{"formula": "Ir2CaC2", "sg": "#70", "xc": "r2SCAN+SOC", "unit cell volume (40 atoms) [Å³]": 559.6}
{"formula": "Ga2Cu2MgS5", "sg": "#8", "xc": "PET-OMat-S (machine-learned potential)", "conventional cell volume (20 atoms) [Å³]": 397.3, "volume per atom [Å³]": 19.86}
{"formula": "AlIr4Ta3", "sg": "#123", "xc": "r²SCAN", "volume of the conventional unit cell (Z = 1) [Å³]": 121.8, "volume per atom [Å³]": 15.22}
{"formula": "TaPd2Se4", "sg": "C2/m", "xc": "r2SCAN+rVV10", "conventional cell volume (28 atoms) [Å³]": 617.1}
{"formula": "Zr5Si", "sg": "#65", "xc": "PBEsol", "unit cell volume (12 atoms) [Å³]": 242.8, "volume per atom [Å³]": 20.23}
{"formula": "Fe4GeAs", "sg": "P-62m", "xc": "r²SCAN", "unit cell volume (Z = 3) [Å³]": 285.5}
{"formula": "TiPbO2", "sg": "#63", "xc": "r2SCAN+U+rVV10", "volume of the unit cell (96 atoms) [Å³]": 1577, "volume per atom [Å³]": 16.43}
{"formula": "VBiCsCl6", "sg": "#149", "xc": "r2SCAN+U+rVV10", "conventional cell volume (9 atoms) [Å³]": 303.8}
{"formula": "FeF2", "sg": "I4/mmm", "xc": "HISS", "conventional cell volume [Å³]": 64.97, "number of atoms in the cell": 6, "volume per atom [Å³]": 10.83}
{"formula": "Sn2SrPbO6", "sg": "#225", "xc": "PBEsol", "cell volume V [Å³]": 538.3, "number of formula units Z": 4, "volume per atom [Å³]": 13.46}
{"formula": "GaIn3As4", "sg": "#156", "xc": "PET-OMat-S+D3(BJ) (machine-learned potential)", "cell volume [Å³]": 217.6, "number of formula units Z": 1}
{"formula": "GeC (germanium carbide)", "sg": "#166", "xc": "PET-OMAD-S (machine-learned potential)", "conventional cell volume (hexagonal axes, 12 atoms) [Å³]": 146.4}
{"formula": "PbN3Cl", "sg": "#11", "xc": "r²SCAN", "unit cell volume (Z = 2) [Å³]": 171.7}
{"formula": "Cd2HgZn2Se3S2", "sg": "Cm", "xc": "PET-OMAD-S (machine-learned potential)", "cell volume V [Å³]": 486.4, "number of atoms in the cell": 20}
{"formula": "Au2CdSiSe2Te2", "sg": "Fmm2", "xc": "PBEsol", "volume of the conventional unit cell [Å³]": 878.4, "number of formula units Z": 4}
{"formula": "alpha-quartz silicon(IV) oxide", "sg": "#154", "xc": "MS2", "unit cell volume (Z = 3) [Å³]": 114.1}
{"formula": "CdIn2S4", "sg": "Fd-3m", "xc": "r2SCAN+D4", "cell volume V [Å³]": 1287, "number of atoms in the cell": 56}
{"formula": "GaAl3V8", "sg": "#71", "xc": "PET-MAD-S 1.6 (machine-learned potential)", "unit cell volume [Å³]": 335.1, "number of atoms in the cell": 24}
{"formula": "CoNiCu2", "sg": "I-4m2", "xc": "r²SCAN", "unit cell volume (8 atoms) [Å³]": 89.44}
{"formula": "CsLiHgSe2", "sg": "I-4m2", "xc": "r²SCAN", "cell volume V [Å³]": 288.7, "number of formula units Z": 2}
{"formula": "Nd4Si3S12", "sg": "#161", "xc": "r²SCAN", "cell volume (hexagonal axes, 114 atoms) [Å³]": 2547, "volume per atom [Å³]": 22.34}
{"formula": "W (wolfram)", "xc": "r²SCAN", "volume of the unit cell [Å³]": 31.82, "number of atoms in the cell": 2}
{"formula": "CMo2", "sg": "#164", "xc": "r²SCAN", "cell volume V (Z = 1) [Å³]": 37.45, "volume per atom [Å³]": 12.48}
{"formula": "HfLaN2", "sg": "#166", "xc": "r²SCAN", "cell volume V (hexagonal axes, 12 atoms) [Å³]": 171.5}